Simulation summary

## Mg₂TiO₄ in P4₁22
HSE06 results
theoretical smallest direct gap: 5.289 eV

## zinc-blende Si₀.₅Ge₀.₅, under uniaxial strain of -3.6% in the [001] direction
LDA results
remark: doubtful: the gap is so narrow that the bands may be crossed or inverted
theoretical smallest direct gap: 1.356 eV